Calculations on C8H10BaN4O8 in P-1 with r²SCAN+rVV10 yield an electrons per atom (filled shells, N 2p) of 3.9, a band centre from the valence band top (filled shells, N 2p) of -6.43 eV, an electrons per atom (filled shells, H 1s) of 0.5 and a band centre from the valence band top (filled shells, H 1s) of -7.34 eV.
Calculations on trigonal K₂S₂O₆ in P321 with DFT (r2SCAN) yield an electrons per atom (filled shells, K 3p) of 6.0, a band centre from the valence band top (filled shells, K 3p) of -10.83 eV, an electrons per atom (filled shells, S 3p) of 1.8, a band centre from the valence band top (filled shells, S 3p) of -6.25 eV, an electrons per atom (filled shells, O 2p) of 4.9 and a band centre from the valence band top (filled shells, O 2p) of -2.66 eV.
With DFT (r2SCAN), we obtain for La3Y2Sn3 in P63/mcm an electrons per atom (filled shells, La 5d) of 2.1, a band centre from the Fermi level (filled shells, La 5d) of -1.55 eV, an electrons per atom (filled shells, La 4f) of 0.1, a band centre from the Fermi level (filled shells, La 4f) of -1.30 eV, an electrons per atom (filled shells, Y 4d) of 1.9 and a band centre from the Fermi level (filled shells, Y 4d) of -1.67 eV.
Calculations on monoclinic RhLa₄Sb in C2/c with DFT (r2SCAN) yield an electrons per atom (filled shells, Sb 5s) of 1.5, a band centre from the Fermi level (filled shells, Sb 5s) of -9.47 eV, an electrons per atom (filled shells, Sb 5p) of 3.6 and a band centre from the Fermi level (filled shells, Sb 5p) of -2.80 eV.
With r²SCAN+rVV10, we obtain for triclinic C₄H₆O₆ in P-1 an electrons per atom (filled shells, C 2p) of 2.1, a band centre from the valence band top (filled shells, C 2p) of -5.69 eV, an electrons per atom (filled shells, H 1s) of 0.5, a band centre from the valence band top (filled shells, H 1s) of -6.28 eV, an electrons per atom (filled shells, O 2p) of 4.6 and a band centre from the valence band top (filled shells, O 2p) of -3.75 eV.
Calculations on monoclinic Ga₂AgCuPo₂Se₂ in C2 with r²SCAN+rVV10 yield an electrons per atom (filled shells, Cu 3d) of 9.8, a band centre from the Fermi level (filled shells, Cu 3d) of -2.04 eV, an electrons per atom (filled shells, Ag 4d) of 9.8, a band centre from the Fermi level (filled shells, Ag 4d) of -4.05 eV, an electrons per atom (filled shells, Ga 4s) of 1.2 and a band centre from the Fermi level (filled shells, Ga 4s) of -7.13 eV.
With DFT (r2SCAN), we obtain for hexagonal IrScAs in P-62m an electrons per atom (filled shells, As 4p) of 3.7 and a band centre from the Fermi level (filled shells, As 4p) of -5.05 eV.
Calculations on monoclinic InRh₂Y₂ in C2/c with DFT (r2SCAN) yield an electrons per atom (filled shells, In 5p) of 2.3 and a band centre from the Fermi level (filled shells, In 5p) of -2.63 eV.
With DFT (r2SCAN), we obtain for rhombohedral GaIn₃Pd₄ in R3 an electrons per atom (filled shells, Pd 4d) of 9.3, a band centre from the Fermi level (filled shells, Pd 4d) of -3.13 eV, an electrons per atom (filled shells, In 5s) of 1.0, a band centre from the Fermi level (filled shells, In 5s) of -6.08 eV, an electrons per atom (filled shells, In 5p) of 2.0 and a band centre from the Fermi level (filled shells, In 5p) of -3.65 eV.
Calculations on tetragonal In₂Zn₂Y in I4/mmm with DFT (r2SCAN) yield an electrons per atom (filled shells, Y 4d) of 2.3, a band centre from the Fermi level (filled shells, Y 4d) of -2.04 eV, an electrons per atom (filled shells, Zn 3d) of 9.9, a band centre from the Fermi level (filled shells, Zn 3d) of -7.77 eV, an electrons per atom (filled shells, In 5s) of 1.2 and a band centre from the Fermi level (filled shells, In 5s) of -6.18 eV.
Calculations on tetragonal In₂Pd₉Y in P4/mmm with DFT (r2SCAN) yield an electrons per atom (filled shells, Y 4d) of 2.0, a band centre from the Fermi level (filled shells, Y 4d) of -2.64 eV, an electrons per atom (filled shells, Pd 4d) of 9.3, a band centre from the Fermi level (filled shells, Pd 4d) of -2.46 eV, an electrons per atom (filled shells, In 5s) of 1.1 and a band centre from the Fermi level (filled shells, In 5s) of -5.73 eV.
With DFT (r2SCAN), we obtain for monoclinic Na₂P₂S₆ in P2₁/m an electrons per atom (filled shells, P 3p) of 2.8, an electrons per atom (filled shells, S 3p) of 4.6 and a band centre from the valence band top (filled shells, S 3p) of -2.14 eV.
Calculations on monoclinic AmUSr₂O₆ in P2₁/c with r²SCAN+U yield an electrons per atom (filled shells, U 6d) of 1.7, a band centre from the valence band top (filled shells, U 6d) of -4.82 eV, an electrons per atom (filled shells, U 5f) of 2.6, a band centre from the valence band top (filled shells, U 5f) of -2.40 eV, an electrons per atom (filled shells, Am 6d) of 1.2 and a band centre from the valence band top (filled shells, Am 6d) of -4.39 eV.
Calculations on cubic Cu₃Si in Pm-3n with DFT (r2SCAN) yield an electrons per atom (filled shells, Cu 3d) of 9.7, a band centre from the Fermi level (filled shells, Cu 3d) of -3.95 eV, an electrons per atom (filled shells, Si 3p) of 3.5 and a band centre from the Fermi level (filled shells, Si 3p) of -4.73 eV.
Calculations on Zn4GaAl5 in C2/m with DFT (r2SCAN) yield an electrons per atom (filled shells, Al 3p) of 2.5 and a band centre from the Fermi level (filled shells, Al 3p) of -4.46 eV.
Calculations on monoclinic Y₂C₂Te in C2/c with DFT (r2SCAN) yield an electrons per atom (filled shells, Te 5p) of 4.6 and a band centre from the Fermi level (filled shells, Te 5p) of -3.23 eV.